Simulation summary

crystal & symmetry & theory & result \\
\hline
MgIr2S6 & Cmmm, no. 65 & MACE-MPA-0 (machine-learned potential) & unit cell volume (Z = 4) 687.4 Å³ \\
BeZn3Se4 & P-43m, no. 215 & LDA & unit cell volume 162.6 Å³; number of formula units Z 1 \\
Zr3S & P6_322, no. 182 & PBE & unit cell volume 174.1 Å³; number of formula units Z 2 \\
ZnMo6Se8 & R-3, no. 148 & r2SCAN & unit cell volume (hexagonal axes) 930.2 Å³; number of formula units Z 3 \\